DFT results

Y2RhIr3Ge4 in P-4m2, no. 115
functional: r²SCAN
imaginary part of the interband dielectric function at 0.5 eV: 42
imaginary part of the interband dielectric function at 0.75 eV: 36
imaginary part of the interband dielectric function at 1 eV: 42
imaginary part of the interband dielectric function at 1.25 eV: 35
imaginary part of the interband dielectric function at 1.5 eV: 25
imaginary part of the interband dielectric function at 2 eV: 16

Zn3O(SO4)2 in P21/m, no. 11
functional: GW (G0W0@r2SCAN)
computed min. direct gap: 6.84 eV
quasiparticle weight at the valence band maximum: 0.80
quasi-particle pole strength at the conduction band bottom: 0.86
computed band gap with SOC: 6.84 eV
computed direct band gap with SOC: 6.84 eV

Ti8AlC4 in I4/m, no. 87
functional: r²SCAN
modulus of elasticity in shear: 72.7 GPa
Young's modulus (Y): 189 GPa
lateral contraction ratio ν: 0.30
crystallographic density Dx: 4.36 g/cm³
bulk modulus: 153 GPa
universal elastic anisotropy (AU): 4.5

V3S5Se in P3m1, no. 156
functional: r2SCAN+D3(BJ)
crystallographic density Dx: 4.073 g/cm³
mean nearest-neighbor separation: 2.366 Å
length of lattice vector a: 3.195 Å
lattice parameter c: 18.08 Å
V-site bond length averaged over the 6 nearest neighbours: 2.374 Å